Computed values

[r²SCAN+rVV10] SrNi₂Sb₂ (I4/mmm, #139): unit-cell volume (Z = 2) = 209.5 Å³, volume per atom = 20.95 Å³
[PET-MAD-S 1.6 (machine-learned potential)] SnGe (F-43m): unit-cell volume = 232.6 Å³, number of atoms in the cell = 8
[LAK] MgScNO (P4/mmm, #123): unit-cell volume = 43.07 Å³, number of formula units Z = 1, volume per atom = 10.77 Å³
[r²SCAN] Zn₄AlGa₃P₄O₄ (P1, #1): unit-cell volume = 249.6 Å³, number of formula units Z = 1
[GGA-PBEsol] MgLaZn₂Cd (I4̄m2, #119): unit-cell volume (Z = 2) = 217.0 Å³, volume per atom = 21.70 Å³
[GGA-PBEsol] potassium tetrafluoromanganate(III) (P2₁/c, #14): unit-cell volume (24 atoms) = 342.3 Å³, volume per atom = 14.26 Å³
[r²SCAN] LaRh₂In₂ (P4/nmm, #129): unit-cell volume (10 atoms) = 221.1 Å³, volume per atom = 22.11 Å³
[GGA-PBE] lutetium tantalate (P4̄m2, #115): unit-cell volume (6 atoms) = 68.13 Å³, volume per atom = 11.35 Å³
[GGA-PBEsol] copper indium oxide (Pna2₁, #33): unit-cell volume = 224.8 Å³, number of atoms in the cell = 16, volume per atom = 14.05 Å³
[GGA-PBEsol] CuAgCdSiS₂Te₂ (C2, #5): unit-cell volume = 386.3 Å³, number of formula units Z = 2
[SevenNet-l3i5+D3(BJ) (machine-learned potential)] ZnSiO3 (Pnma): unit-cell volume (20 atoms) = 168.7 Å³
[r²SCAN+rVV10] Ba₃Si₄H₂ (R3̄m, #166): unit-cell volume (hexagonal axes) = 631.5 Å³, number of atoms in the cell = 27